Calculated properties

We ran r2SCAN+rVV10 on Cs₃Dy₂TmSe₆ in C2/m and found that its n-type DOS effective mass is 1.1 m₀, its Nc at 300 K is 3e+19 per cm³, its CB1–CB2 separation is 0.51 eV, its effective mass (holes) is 0.76 m₀, its m*_DOS,h is 1.5 m₀ and its effective DOS Nv (T = 300 K) is 4.5e+19 per cm³.